Calculated properties

tetragonal Mn₃Co₄Ga (I4/mmm) / r2SCAN / site magnetic moment (max.): 3.16 μ_B / spontaneous magnetization: 1.79 T
triclinic La₂AlCr₂N₅ (P1̄) / r2SCAN / site magnetic moment (max.): 2.31 μ_B / spontaneous magnetization: 0.00 T / abs(P(EF)): 0.00 %
monoclinic FeCoB₂ (P2₁/m) / r2SCAN / site magnetic moment (max.): 1.88 μ_B / spontaneous magnetization: 0.00 T / abs(P(EF)): 0.00 % / energy of the lowest non-ferromagnetic order relative to the ferromagnetic state: -46 meV per magnetic atom
orthorhombic Rh₂WO₇ (Pmm2) / r2SCAN+rVV10 (remark: the magnetic order is undecided) / site magnetic moment (max.): 0.31 μ_B / spontaneous magnetization: 0.00 T / abs(P(EF)): 0.00 % / energy of the lowest non-ferromagnetic order relative to the ferromagnetic state: -3 meV per magnetic atom
orthorhombic Ti₃B₂ (Cmmm) / r2SCAN (remark: the magnetic order is undecided) / site magnetic moment (max.): 0.24 μ_B / spontaneous magnetization: 0.00 T / abs(P(EF)): 0.00 % / energy of the lowest non-ferromagnetic order relative to the ferromagnetic state: -1 meV per magnetic atom
tetragonal CaMgBi (P4/nmm) / r2SCAN+rVV10 (remark: the magnetic order is undecided) / site magnetic moment (max.): 0.19 μ_B / spontaneous magnetization: 0.12 T / abs(P(EF)): 37 %